Calculated properties

Calculations on Sc7Ni2Ga in Cmc21 with r2SCAN, from the Fermi surface yield a mean plasma frequency of 1.26 eV.
Calculations on CeNiAl in P-62m with r2SCAN, from the Fermi surface yield a mean plasma frequency of 1.96 eV.